Formula & Symmetry & Method & Result \\
\hline
Cs$_4$Au$_2$(CN)Cl & Cm, No. 8 & r2SCAN+rVV10 & G-modulus 9 GPa; E-modulus 24 GPa \\
BNT & R3, No. 146 & at 0 K, r2SCAN & largest linear electro-optic coefficient at constant strain 26.04 pm/V; clamped Pockels figure of merit n³r maximised over direction 383.5 pm/V; maximum clamped n³r/ε (ε along the applied field) 12.07 pm/V \\